CaYTe2 in R-3m by r2SCAN+rVV10 → cell volume (hexagonal axes) 360.8 Å³, number of atoms in the cell 12
NaCl-type silver fluoride by r²SCAN → cell volume (8 atoms) 119.0 Å³